Calculated properties

## MgMn3Rh3P4 in P-6m2
DFT (r2SCAN) results
net magnetic moment μ: 0.00 μB/atom

## Y$_3$MgAu$_2$ in P4/mmm, tetragonal
DFT (r2SCAN) results
ρλ product along the least favorable axis: 14.6 ×10⁻¹⁶ Ω m²

## CsKPuF$_6$ in P-31c, trigonal
r2SCAN+U results
ΔE$_{hull}$: 69 meV/atom
density: 4.00 g/cm3

## BaMg$_3$Pt$_2$ in C2/m, monoclinic
DFT (r2SCAN) results
volume: 23.3 Å³/atom

## TaNb2Rh3 in P4/mmm
DFT (PBEsol) results
DOS near E$_F$ (about ±0.4 eV): 0.793 states/eV per atom

## YMnRh$_2$ in Fm-3m, cubic
DFT (r2SCAN) results
ħω_p (intraband, unscreened): 4.55 eV
ħω of the lowest plasmon: 12.25 eV
−ε′/ε″ (633 nm): 0.21
solar energy absorption of an opaque layer: 43 %
T$_{vis}$ of a 10 nm film: 28 %
mean ε2 over 800–2500 nm (interband only, no Drude term): 32

## C$_8$H$_8$INO$_4$S in P-1, triclinic
r2SCAN+rVV10 results
ΔE$_{hull}$: 259 meV/atom
cohesive energy E$_c$: 4.73 eV atom⁻¹
density: 2.22 g/cm3
formation energy per atom including spin-orbit coupling: -0.330 eV atom⁻¹

## Fe$_3$Pt$_4$Cu$_2$ in C2/m, monoclinic
DFT (r2SCAN) results
elastic stiffness C46: -0.8 GPa

## tetragonal SnO$_2$ (100) covered by cubic NaF (100)
r2SCAN+rVV10 results
W$_{sep}$: 0.736 J/m²
shortest nearest-neighbor distance across the interface: 2.09 Å
interface dipole barrier: -2.71 eV

## BaSrCaLaTe$_4$ in P2/m, monoclinic
DFT (r2SCAN) results
computed bandgap: 0.00 eV

## CaAuIn in P-62m, hexagonal
DFT (r2SCAN) results
shear modulus μ: 23.0 GPa
Young's modulus: 61.6 GPa
Poisson's ratio σ: 0.34
density: 8.20 g/cm3
bulk modulus of elasticity: 62.2 GPa
universal anisotropy index A^U: 1.8

## Ti$_2$GeSi in P2$_1$/m, monoclinic, ruthenium dissolved at low concentration
DFT (r2SCAN) results
remark: it replaces Ti; with a chemical potential of -1.33 eV for the replaced atom
impurity solution energy relative to its pure element: 0.24 eV

## Sr$_5$Ag$_5$Zn$_2$ in C2/m, monoclinic
DFT (r2SCAN) results
ε″ (interband, 0.5 eV): 80
ε″ (interband, 0.75 eV): 49
ε″ (interband, 1 eV): 31
ε″ (interband, 1.25 eV): 21
ε″ (interband, 1.5 eV): 15
ε″ (interband, 2 eV): 9.5

## MnTaSe$_4$ in C2/m, monoclinic
r2SCAN+rVV10 results
elastic stiffness C44: 32.2 GPa
elastic stiffness C55: 23.6 GPa
elastic stiffness C66: 14.3 GPa
elastic stiffness C15: -6.6 GPa
elastic stiffness C25: -1.3 GPa
elastic stiffness C35: -20.7 GPa

## Mo$_4$Rh$_8$Co$_3$Ru in Cm, monoclinic
hybrid DFT (HSE06) results
ΔE$_f$: -0.24 eV atom⁻¹

## La$_2$CoSi in R3m, rhombohedral, Ca substituting for La (site 1 of 2), 1 in 14
hybrid DFT (HSE06) results
DOS near E$_F$ (about ±0.4 eV): 0.640 states/eV per atom

## rock salt ytterbium monosulfide
DFT (r2SCAN) results
Yb 5d orbital occupancy per atom: 1.7
Yb 4f orbital occupancy per atom: 13.8
centroid of the occupied Yb 4f PDOS (E$_F$ = 0): -0.26 eV
S 3p orbital occupancy per atom: 4.6
centroid of the occupied S 3p PDOS (E$_F$ = 0): -4.56 eV

## KMgRhH$_6$ in F-43m, cubic
hybrid DFT (HSE06) results
computed minimum vertical band gap: 4.672 eV

## MgRu$_{30}$Zn$_4$Si in P-1, triclinic
DFT (r2SCAN) results
computed bandgap: 0.00 eV

## R-3m Ba2PCl(10-11) on Pnma Cs2S(001)
r2SCAN+rVV10 with HSE06 band edges results
valence band step from Cs$_2$S to Ba$_2$PCl: 0.72 eV
conduction band step from Cs$_2$S to Ba$_2$PCl: -0.68 eV

## Zr$_3$PbO in Cmcm, orthorhombic, interstitial P
DFT (r2SCAN) results
remark: with one O atom pushed out of its site
effective volume of one added phosphorus atom: 22.8 Å³

## Lu2Te5O13 in P-1
r2SCAN+rVV10 results
first-neighbor distance r(Te–O): 1.87 Å
first-neighbor distance r(Lu–O): 2.15 Å

## WMoSe$_4$ in P-6m2, hexagonal
r2SCAN with spin–orbit coupling results
remark: The undoped crystal's own electrons and holes change the coefficient by 10 μV/K or more up to 10¹⁸ per cm³ at 900 K, and the second set's often at heavier doping and lower temperature too. Those values hang on the gap, and on giving electrons and holes the same relaxation time. r2SCAN usually makes a gap too narrow. HSE06 gives these bands a gap of 1.30 eV
intrinsic S at T = 600 K (DOS scattering model): 231 uV/K
intrinsic S at T = 900 K (DOS scattering model): 240 uV/K

## Ba$_3$NiSn$_2$O$_9$ in P-3m1, trigonal
r2SCAN+U results
electronic density of states at the Fermi level N(E$_F$): 0.34 per eV per atom